DFT results

monoclinic hafnium oxide, r²SCAN-relaxed geometry; HSE06 with spin-orbit coupling; computed band gap: 5.69 eV; vs measured: band gap 5.8 eV (monoclinic)